Simulation summary

Sc2Mg2Pt (I4/mmm) by DFT-r2SCAN => cell volume V (Z = 2) 210.4 Å³